## AuBeAs in P6₃mc
PBEsol results
volume of the conventional unit cell (6 atoms): 101.7 Å³